DFT results

dicalcium cuprate (space group Immm)
functional: PBEsol, at 300 K with vibrations, on the crystal relaxed again in that
unit cell volume (12 atoms): 148.9 Å³